DFT results

We ran DFT (r2SCAN) on WNi2Rh (#119) and found that its Drude plasma frequency is 4.49 eV, its rms band velocity at the Fermi level is 3.91 ×10⁵ m/s, its ρ·λ is 10.1 ×10⁻¹⁶ Ω m², its lowest Drude plasma frequency is 4.46 eV, its Drude plasma energy (maximum over directions) is 4.50 eV and its ρ0λ along the best axis is 10.1 ×10⁻¹⁶ Ω m².

We ran DFT (r2SCAN) on Sc3Ru2Ir (P4/mmm) and found that its Drude plasma frequency is 6.46 eV, its rms band velocity at the Fermi level is 7.05 ×10⁵ m/s, its ρ·λ is 8.88 ×10⁻¹⁶ Ω m², its lowest Drude plasma frequency is 6.46 eV, its Drude plasma energy (maximum over directions) is 6.47 eV and its ρ0λ along the best axis is 8.67 ×10⁻¹⁶ Ω m².